Task: estimate the r2SCAN meta-GGA result for orthorhombic KP4N7 (Pnma) (at a temperature of 300 K).
Answer: phonon thermal conductivity 10 W/m-K, κ_lat without phonon-isotope scattering 11 W/m-K, κ_L at 100 nm grain size 6.7 W/m-K, lattice thermal diffusivity 5.1 mm²/s, C_V 2.01 MJ/(m³ K) and anharmonic linewidth/frequency (heat-capacity-weighted, %) 0.75